La2NBr2 [R-3m] | r2SCAN+rVV10 | volume of the conventional unit cell (hexagonal axes, 15 atoms): 393.2 Å³